LDA predicts that Cu3Au-type Ni3In (applied [110]–[001] shear of +1.8%) has a net moment of 0.16 μB per atom.

TM predicts that Ni2CoCuIn2 (P3m1) ((0001)-plane biaxial strain: +1.5%) has a net moment of 0.21 μB per atom.